Simulation summary

According to DFT (r2SCAN), Pd$_2$PtP [Pnma] has a N_4d(E$_F$) of Pd in states/(eV·Pd atom) of 0.24, a N_5d(E$_F$) of Pt in states/(eV·Pt atom) of 0.32 and a N_3p(E$_F$) of P in states/(eV·P atom) of 0.33.
At the DFT (r2SCAN) level, Ba$_4$PtGa$_3$ [Pmm2] shows a N_5d(E$_F$) of Ba in states/(eV·Ba atom) of 0.98, a N_5d(E$_F$) of Pt in states/(eV·Pt atom) of 0.31, a N_4s(E$_F$) of Ga in states/(eV·Ga atom) of 0.027 and a N_4p(E$_F$) of Ga in states/(eV·Ga atom) of 0.93.
According to DFT (r2SCAN), Fe6Ga2Al [C2/m] has a N_3d(E$_F$) of Fe in states/(eV·Fe atom) of 0.31, a N_4s(E$_F$) of Ga in states/(eV·Ga atom) of 0.050, a N_4p(E$_F$) of Ga in states/(eV·Ga atom) of 0.20 and a N_3p(E$_F$) of Al in states/(eV·Al atom) of 0.18.
According to r2SCAN+rVV10, NaYbSe$_2$ [P6$_3$/mmc] has a N_5d(E$_F$) of Yb in states/(eV·Yb atom) of 0.030, a N_4f(E$_F$) of Yb in states/(eV·Yb atom) of 1.89 and a N_4p(E$_F$) of Se in states/(eV·Se atom) of 0.36.
At the DFT (r2SCAN) level, La$_2$MnVS$_6$ [P2$_1$/c] shows a N_5d(E$_F$) of La in states/(eV·La atom) of 0.012, a N_4f(E$_F$) of La in states/(eV·La atom) of 0.004, a N_3d(E$_F$) of Mn in states/(eV·Mn atom) of 0.10, a N_3d(E$_F$) of V in states/(eV·V atom) of 0.23 and a N_3p(E$_F$) of S in states/(eV·S atom) of 0.047.
At the r2SCAN+rVV10 level, KAmPo$_2$ [R-3m] shows a N_6d(E$_F$) of Am in states/(eV·Am atom) of 0.12, a N_5f(E$_F$) of Am in states/(eV·Am atom) of 1.91 and a N_6p(E$_F$) of Po in states/(eV·Po atom) of 0.58.
According to DFT (r2SCAN), La$_5$RuSn$_2$ [Pbam] has a N_5d(E$_F$) of La in states/(eV·La atom) of 1.00, a N_4f(E$_F$) of La in states/(eV·La atom) of 0.078, a N_4d(E$_F$) of Ru in states/(eV·Ru atom) of 0.25, a N_5s(E$_F$) of Sn in states/(eV·Sn atom) of 0.006 and a N_5p(E$_F$) of Sn in states/(eV·Sn atom) of 0.20.
At the DFT (r2SCAN) level, VNi$_2$B$_4$ [Immm] shows a N_3d(E$_F$) of V in states/(eV·V atom) of 0.86, a N_3d(E$_F$) of Ni in states/(eV·Ni atom) of 0.86 and a N_2p(E$_F$) of B in states/(eV·B atom) of 0.19.
At the DFT (r2SCAN) level, SrAg3Ga [I4mm] shows a N_4d(E$_F$) of Sr in states/(eV·Sr atom) of 0.49, a N_4d(E$_F$) of Ag in states/(eV·Ag atom) of 0.053, a N_4s(E$_F$) of Ga in states/(eV·Ga atom) of 0.069 and a N_4p(E$_F$) of Ga in states/(eV·Ga atom) of 0.90.
At the DFT (r2SCAN) level, LaFe$_4$Ga$_8$ [I4/mmm] shows a N_5d(E$_F$) of La in states/(eV·La atom) of 0.31, a N_4f(E$_F$) of La in states/(eV·La atom) of 0.086, a N_3d(E$_F$) of Fe in states/(eV·Fe atom) of 0.70, a N_4s(E$_F$) of Ga in states/(eV·Ga atom) of 0.031 and a N_4p(E$_F$) of Ga in states/(eV·Ga atom) of 0.17.
According to DFT (r2SCAN), Pd$_4$Pt$_3$Ag$_2$ [C2/m] has a N_4d(E$_F$) of Pd in states/(eV·Pd atom) of 1.48, a N_5d(E$_F$) of Pt in states/(eV·Pt atom) of 1.61 and a N_4d(E$_F$) of Ag in states/(eV·Ag atom) of 0.12.
At the DFT (r2SCAN) level, Sc$_2$GaAl$_2$ [P4/mbm] shows a N_3d(E$_F$) of Sc in states/(eV·Sc atom) of 0.71, a N_4s(E$_F$) of Ga in states/(eV·Ga atom) of 0.065, a N_4p(E$_F$) of Ga in states/(eV·Ga atom) of 0.17 and a N_3p(E$_F$) of Al in states/(eV·Al atom) of 0.27.